Formula & Space group & Case & Theory & Remark & Result \\
\hline
bixbyite In2O3 & Ia-3 & interstitial F next to interstitial F & r2SCAN & F_i–F_i(0) can rearrange into a lower defect; F_i–F_i can rearrange into a lower defect; F_i can rearrange into a lower defect & association energy (F(i)^0 + F(i)^0 ⇌ (F(i)–F(i))^0, positive = bound) 0.11 eV \\
rhombohedral La3Pd2Ag & R-3c, #167 & - & r2SCAN & - & average DOS within approximately ±0.4 eV of the Fermi level 0.867 states/eV per atom \\
monoclinic thallium gallium diselenide & - & - & r²SCAN+rVV10 & - & energy separation ΔE to the next valence band 0.49 eV \\
O1-lithium titanium disulfide & - & - & mBEEF & doubtful: it includes the strain energy of another functional's geometry & ΔEf -1.5 eV atom⁻¹ \\
2H-WSe2 & P63/mmc & +2.25% shear strain between [1-100] and [11-20] & SevenNet-l3i5+D3(BJ) (machine-learned potential) & - & minimum optical phonon frequency ω_min at the Γ point (imaginary modes negative) 16.13 cm⁻¹ \\
(100)-oriented orthorhombic Ho2Al3 surface & Fdd2, #43 & - & r2SCAN & - & E_surf 1.3 J/m2 \\
cubic CaAg2In & Fm-3m, #225 & - & r2SCAN & without LO-TO splitting & highest Γ-point phonon frequency 198 cm⁻¹ \\
HfTi4In3 & P4/mmm & - & r2SCAN & - & product of resistivity and electron mean free path along the least favourable axis 45.5 ×10⁻¹⁶ Ω m² \\